Simulation summary

Q: What does r2SCAN+rVV10 give for Ba5Ga2Se8 (Cmce)?
A: The bulk modulus B is 36.8 GPa.